cesium magnesium iron telluride (CsMgFeTe3) in Cmcm, No. 63
functional: r²SCAN
unit cell volume: 841.0 Å³
number of atoms in the cell: 24